formula; symmetry; theory; result
CaThSi₂Se₆; R3, rhombohedral; rev-vdW-DF2; conventional cell volume (hexagonal axes, Z = 3) 837.6 Å³
Mg4ZnS3Se2; Cm; PET-OMAD-S (machine-learned potential); "conventional cell volume 463.1 Å³; number of formula units Z 2"
MnN; P6₃mc, hexagonal; AM05; conventional cell volume (4 atoms) 38.14 Å³
La₂BiO₅; P2₁/c, monoclinic; r²SCAN; conventional cell volume (32 atoms) 515.2 Å³
Ti₄Ge₂N₇; P3̄m1, trigonal; r²SCAN+rVV10; "cell volume (Z = 1) 134.8 Å³; volume per atom 10.37 Å³"
SiTe₂; C2/c, monoclinic; PBEsol+D3; unit cell volume (Z = 4) 381.5 Å³
ZnB12O14(OH)10; P21/c; revPBE; "unit cell volume (94 atoms) 915.6 Å³; volume per atom 9.740 Å³"
Li₂BaSi; Pmmn, orthorhombic; GGA-PBE; "unit cell volume 199.2 Å³; number of formula units Z 2; volume per atom 24.90 Å³"
La₄Ge₃; I4̄3d, cubic; HSE; "conventional cell volume 828.5 Å³; number of atoms in the cell 28"
YCo₂Si₂; I4/mmm, tetragonal; r²SCAN+rVV10; "cell volume V (10 atoms) 143.4 Å³; volume per atom 14.34 Å³"
GeIBr; F4̄3m, cubic; r²SCAN+rVV10; unit-cell volume (Z = 16) 1585 Å³
LuYAl₂O₆; R32, rhombohedral; PET-MAD-S 1.6+D3(BJ) (machine-learned potential); "volume of the conventional unit cell (hexagonal axes, Z = 3) 296.6 Å³; volume per atom 9.886 Å³"